Simulation summary

Q: What does r2SCAN+U give for CsBaCrO4 (P21/m)?
A: The unit cell volume (Z = 2) is 296.8 Å³ and the volume per atom is 21.20 Å³.

Task: estimate the DFT-r2SCAN result for As$_6$B$_7$N (R3).
Answer: unit cell volume (hexagonal axes) 518.4 Å³ and number of atoms in the cell 42